Calculated properties

Calculations on the Si (001)–epitaxial HfO2 interface, with 4 added O atoms with r2SCAN with HSE06 band edges (remark: this method failed its lab check) yield a hole barrier of 4.30 eV and a photoemission threshold of 1.20 eV.